DFT results

tetragonal V5Si3(411) slab by r2SCAN → vacuum work function 4.3 eV
orthorhombic Sr2IrSi3(001) slab in #69, outermost layer half a layer of Sr, subsurface 2 Si by r2SCAN → vacuum work function 2.5 eV
hexagonal Zr3Al3C5(10-11) slab in #194, outermost layer ZrAlC, subsurface AlC by r2SCAN → vacuum work function 4.4 eV
cubic Sc2PtZn(111) slab in #225, outermost layer Sc, subsurface Pt by r2SCAN → vacuum work function 2.7 eV
orthorhombic SrCaTl(101) slab in #62 by PBEsol → vacuum work function 2.9 eV
Mg4PdAl, thin film exposing the (100) face, ca. 10 Å thick by PBEsol → vacuum work function 3.6 eV
rhombohedral ordered W1.5Mo1.5Al(10-10) slab in #155, 6.0-Å-thick slab by r2SCAN → vacuum work function 4.4 eV
monoclinic CeCoAl(20-1) slab in #12, outermost layer Ce, subsurface Al by r2SCAN → vacuum work function 2.5 eV